According to r²SCAN+rVV10, K$_{3}$Np$_{2}$HfS$_{6}$ (space group C2/m, no. 12) has a magnetic moment of 0.00 μB per formula unit.

According to r²SCAN+U+rVV10, CsCu5O3 (space group P-3m1) has a net magnetic moment of 0.00 μB/formula unit.

According to PBE, Ti$_{2}$CrIr$_{3}$Ga$_{3}$ (space group P6$_{3}$/mcm, no. 193) has a total spin moment per formula unit of 0.00 μB.

According to r2SCAN, Co2Al9 (space group P21/c) has a magnetic moment per formula unit of 0.00 μB.

According to r2SCAN, ScHfSiAs (space group R3m, no. 160) has a total magnetic moment of 0.00 μB per formula unit.

According to r2SCAN, UCu$_{5}$ (space group F$\bar{4}$3m, no. 216) has a total spin moment per formula unit of 0.00 μB.

At the r²SCAN+rVV10 level, MnC3S (space group No. 25) shows a net moment per formula unit of 0.00 μB.

According to r2SCAN, telluropalladinite (Pd$_{9}$Te$_{4}$) has a magnetic moment of 0.00 μB/formula unit.

According to r²SCAN+rVV10, K$_{2}$NaGaSb$_{2}$ (space group Ibam, no. 72) has a total spin moment of 0.00 μB per formula unit.

According to r²SCAN+rVV10, BiInS$_{2}$ (space group I$\bar{4}$2d, no. 122) has a total spin moment per formula unit of 0.00 μB.

According to rVV10, ZrVSe$_{4}$ (space group P2/m, no. 10) has a magnetic moment of 1.12 μB per formula unit.

According to r2SCAN, NbN (space group Fm-3m) has a magnetic moment per formula unit of 0.00 μB.

According to r2SCAN, ZnCrPuO$_{6}$ (space group P$\bar{3}$1c, no. 163) has a total magnetic moment of 4.00 μB per formula unit.

According to HLE16, H$_{4}$CoO$_{2}$Br$_{2}$ (space group C2/m, no. 12) (remark: other calculations of this phase find no net moment) has a total spin moment of 3.00 μB/formula unit.

At the r2SCAN level, MgTi$_{2}$O$_{4}$ (space group Fd$\bar{3}$m, no. 227) (remark: other calculations of this phase find no net moment) shows a magnetic moment of 1.92 μB per formula unit.

At the vdW-DF-C09 level, Co$_{2}$Pt$_{3}$Ni$_{2}$ (space group Cm, no. 8) (remark: another spin order may be lower) shows a net magnetic moment of 5.86 μB per formula unit.

At the r2SCAN level, Sr$_{4}$Zn$_{2}$TaSbO$_{10}$F$_{2}$ (space group Cm, no. 8) shows a magnetic moment of 0.00 μB/formula unit.

At the r2SCAN level, Ca$_{4}$Bi$_{2}$O (space group I4/mmm, no. 139) shows a total magnetic moment of 0.00 μB per formula unit.

At the r2SCAN level, W$_{2}$CoB (space group Cmcm, no. 63) shows a magnetic moment per formula unit of 0.00 μB.

According to optB86b-vdW, LuThSe$_{4}$ (space group P4mm, no. 99) has a net moment of 0.00 μB/formula unit.

At the optB86b-vdW level, TiVO$_{4}$ (space group Pmc2$_{1}$, no. 26) (remark: other calculations of this phase find no net moment) shows a total magnetic moment per formula unit of 0.98 μB.

At the r²SCAN+rVV10 level, V$_{3}$N$_{2}$ (space group R$\bar{3}$c, no. 167) shows a magnetic moment per formula unit of 0.00 μB.

At the r2SCAN level, Be15TlGe16P32 (space group P-4) shows a total magnetic moment of 0.00 μB per formula unit.

At the r2SCAN level, Cu2ZnSiTe4 (space group Pmn21) shows a magnetic moment of 0.00 μB per formula unit.

At the PBEsol level, Ni$_{3}$Ag$_{2}$IrCu$_{9}$ (space group Cm, no. 8) (remark: another spin order may be lower) shows a magnetic moment per formula unit of 1.12 μB.

At the optB86b-vdW level, In$_{3}$Se$_{4}$ (space group R$\bar{3}$m, no. 166) shows a total magnetic moment per formula unit of 0.00 μB.

According to r²SCAN+rVV10, SrMgS$_{2}$ (space group P6$_{3}$mc, no. 186) has a magnetic moment of 0.00 μB per formula unit.

At the r²SCAN+rVV10 level, Ta2BSe2 (space group P63/mmc) shows a magnetic moment per formula unit of 0.00 μB.

According to r²SCAN+U, La$_{2}$NiVO$_{6}$ (space group P2$_{1}$/c, no. 14) has a net moment of 3.0 μB/formula unit.

At the r2SCAN level, ZrNi3Ga2 (space group P63/mmc) (remark: the magnetic order is undecided) shows a net magnetic moment of 0.00 μB per formula unit.

According to r²SCAN+U, Gd2Cr2O7 (space group I41/a) has a total magnetic moment of 18.00 μB per formula unit.

According to r2SCAN, LiMnVF$_{6}$ (space group P321, no. 150) has a magnetic moment per formula unit of 3.00 μB.